| compound | space group | theory | remark | result |
|---|---|---|---|---|
| amorphous In74Mg26 oxide | - | r²SCAN+rVV10 | a learned potential made the glass; this method failed its lab check; its conductivities tend to be low | κ at 300 K in the Allen-Feldman model 0.808 W/(m K); thermal diffusivity κ/(ρc) at 300 K 0.319 mm²/s |
| K6NiCl8 | Fm-3m | r²SCAN+U+rVV10 | - | site-resolved magnetic moment (Ni) 1.72 Bohr magnetons |
| (01-1) triclinic AgV2O6 surface | P-1 | r²SCAN | - | surface IP 7.54 eV |
| orthorhombic Pd8Sn2S | Immm | r²SCAN | - | E_form -0.40 eV atom⁻¹ |
| monoclinic CoNi6Rh2 | C2/m | r²SCAN | - | magnetic polarization J 0.91 T; electron spin polarisation at εF -60 % |
| (01-15) rhombohedral SrYAlTiO6 surface | R3 | r²SCAN | - | surface energy σ 1.30 J m-2 |
| cubic NbV4W | F-43m | r²SCAN | - | 4d orbital population per Nb atom (occupied states) 4.2; barycentre of the filled part of the Nb 4d band referenced to the Fermi energy -1.78 eV; 3d orbital population per V atom (occupied states) 4.0; barycentre of the filled part of the V 3d band referenced to the Fermi energy -1.43 eV; 5d orbital population per W atom (occupied states) 4.9; barycentre of the filled part of the W 5d band referenced to the Fermi energy -1.86 eV |
| tetragonal SrVH2O | I4/mcm | HSE | - | calculated band gap 2.87 eV |